| crystal | space group | case | theory | result | lab value |
|---|---|---|---|---|---|
| Co3NiHf8 | P4/mmm | (001) biaxial strain, ε = +1.5% | PBEsol+DMFT | electronic heat capacity coefficient γ 46.90 mJ/(mol K²) | - |
| Ta2TiGe2 | P4/mbm | strained +6.75% in shear between [001] and [100] | PBEsol+DMFT | electronic heat capacity coefficient γ 3.915 mJ/(mol K²) | - |
| CrLiCl4 | Imma | - | r2SCAN+U | vibrational entropy (50 K) 14.4 J/(mol K); vibrational entropy (100 K) 49.2 J/(mol K); vibrational entropy (200 K) 119.4 J/(mol K); vibrational entropy (298 K) 171.0 J/(mol K); vibrational entropy (600 K) 270.0 J/(mol K); vibrational entropy (1000 K) 345.6 J/(mol K) | - |
| NbHg3F6 | P-31m | - | r2SCAN+rVV10 | energy above hull 0.0 meV/atom; cohesive energy 3.77 eV/atom; states at Fermi level 0.08 per eV per atom; unenhanced Sommerfeld coefficient 1.9 mJ/(mol K²); density 8.20 g/cm³; formation energy with spin-orbit coupling -2.340 eV/atom | - |
| La2Pd3PtSb4 | P-4m2 | - | r²SCAN | energy above hull 23 meV/atom; cohesive energy 4.56 eV/atom; states at Fermi level 0.35 per eV per atom; unenhanced Sommerfeld coefficient 8.3 mJ/(mol K²); density 9.24 g/cm³; formation energy with spin-orbit coupling -0.941 eV/atom | - |
| Al4Ag3InCo2 | Amm2 | - | PBEsol+DMFT | electronic heat capacity coefficient γ 17.40 mJ/(mol K²) | - |
| lithium aluminum hexahydride (Li3AlH6) | R-3 | - | r²SCAN | vibrational entropy (50 K) 2 J/(mol K); vibrational entropy (100 K) 15 J/(mol K); vibrational entropy (200 K) 55 J/(mol K); vibrational entropy (298 K) 96 J/(mol K); vibrational entropy (600 K) 203 J/(mol K); vibrational entropy (1000 K) 308 J/(mol K) | - |
| La8In3 | C2/m | - | r²SCAN | energy above hull 33 meV/atom; cohesive energy 3.90 eV/atom; states at Fermi level 1.00 per eV per atom; unenhanced Sommerfeld coefficient 26.0 mJ/(mol K²); density 6.75 g/cm³ | - |
| Nb3HfO6 | R-3 | - | r²SCAN | isochoric heat capacity (50 K) 20 J/(mol K); isochoric heat capacity (100 K) 69 J/(mol K); isochoric heat capacity (200 K) 150 J/(mol K); isochoric heat capacity (298 K) 191 J/(mol K); isochoric heat capacity (600 K) 232 J/(mol K); isochoric heat capacity (1000 K) 243 J/(mol K) | - |
| Ga2AgCuSe4 | I-4 | - | PET-OMAD-S (machine-learned potential) | mean linear thermal expansion coefficient at 300 K 6.454 10⁻⁶/K; mean Grüneisen parameter at 300 K 0.695; heat capacity at constant pressure at 300 K 190.88 J/(mol K); entropy at 298.15 K 313.28 J/(mol K) | - |
| Nb2BN | Cmcm | - | r²SCAN | isochoric heat capacity (50 K) 6.4 J/(mol K); isochoric heat capacity (100 K) 26.8 J/(mol K); isochoric heat capacity (200 K) 57.2 J/(mol K); isochoric heat capacity (298 K) 74.4 J/(mol K); isochoric heat capacity (600 K) 92.0 J/(mol K); isochoric heat capacity (1000 K) 96.8 J/(mol K) | - |
| BAsO3 | P2_1/c | - | r2SCAN+rVV10 | vibrational entropy (50 K) 8.0 J/(mol K); vibrational entropy (100 K) 24.5 J/(mol K); vibrational entropy (200 K) 56.5 J/(mol K); vibrational entropy (298 K) 84.5 J/(mol K); vibrational entropy (600 K) 149.0 J/(mol K); vibrational entropy (1000 K) 206.0 J/(mol K) | - |
| stannite copper cadmium tin selenide (Cu2CdSnSe4) | I-42m | - | r2SCAN, harmonic, at constant volume | harmonic heat capacity at 298 K by r2SCAN 191.2 J/(mol K) | - |
| hexagonal titanium diboride (TiB2) | - | -1.5% uniaxial strain parallel to [11-20] | PBEsol+DMFT | electronic heat capacity coefficient γ 1.071 mJ/(mol K²) | unstrained TiB2 (P6/mmm): Sommerfeld coefficient = 1.401 mJ/(mol K²) |
| Y4RhIn | C2/c | - | r²SCAN | energy above hull 78 meV/atom; cohesive energy 4.58 eV/atom; states at Fermi level 0.77 per eV per atom; unenhanced Sommerfeld coefficient 10.92 mJ/(mol K²); density 5.70 g/cm³ | - |
| PtPdZr | Cmcm | - | r²SCAN | energy above hull 43 meV/atom; cohesive energy 6.15 eV/atom; states at Fermi level 0.51 per eV per atom; unenhanced Sommerfeld coefficient 3.63 mJ/(mol K²); density 12.45 g/cm³; formation energy with spin-orbit coupling -0.979 eV/atom | - |
| NiPd3Co4 | Immm | - | PBEsol+DMFT | electronic heat capacity coefficient γ 241.28 mJ/(mol K²) | - |
| NbFeIrNi | Pmmm | -1.5% biaxial strain in the (001) plane | PBEsol+DMFT | electronic heat capacity coefficient γ 17.884 mJ/(mol K²) | - |
| MnP-type molybdenum monoarsenide (MoAs) | - | - | r²SCAN | isochoric heat capacity (50 K) 9.6 J/(mol K); isochoric heat capacity (100 K) 27.6 J/(mol K); isochoric heat capacity (200 K) 42.2 J/(mol K); isochoric heat capacity (298 K) 46.2 J/(mol K); isochoric heat capacity (600 K) 49.0 J/(mol K); isochoric heat capacity (1000 K) 49.6 J/(mol K) | - |
| tetragonal zinc orthotitanate (Zn2TiO4) | - | - | r²SCAN | isochoric heat capacity (50 K) 20.3 J/(mol K); isochoric heat capacity (100 K) 56.0 J/(mol K); isochoric heat capacity (200 K) 109.2 J/(mol K); isochoric heat capacity (298 K) 136.5 J/(mol K); isochoric heat capacity (600 K) 163.1 J/(mol K); isochoric heat capacity (1000 K) 170.1 J/(mol K) | Zn2TiO4 (Fd-3m): heat capacity = 32.821 cal/(mol K) (298 K) |
| CuTaLaSi | Cmcm | - | PET-MAD, harmonic, at constant volume, on a structure that the potential relaxed and DFT didn't | harmonic heat capacity at 298 K by a learned potential 94.4 J/(mol K) | - |
| GaAuSr2N | P2_1/m | - | r²SCAN | energy above hull 51 meV/atom; cohesive energy 3.65 eV/atom; states at Fermi level 0.60 per eV per atom; unenhanced Sommerfeld coefficient 7.05 mJ/(mol K²); density 6.42 g/cm³; formation energy with spin-orbit coupling -0.731 eV/atom | - |
| ordered NiGe0.125Si0.875 | P-1 | - | r²SCAN | isochoric heat capacity (50 K) 5.6 J/(mol K); isochoric heat capacity (100 K) 20.4 J/(mol K); isochoric heat capacity (200 K) 37.6 J/(mol K); isochoric heat capacity (298 K) 43.6 J/(mol K); isochoric heat capacity (600 K) 48.2 J/(mol K); isochoric heat capacity (1000 K) 49.2 J/(mol K) | - |
| SnCuS3 | P2_1/m | - | PBEsol+DMFT | electronic heat capacity coefficient γ 3.590 mJ/(mol K²) | - |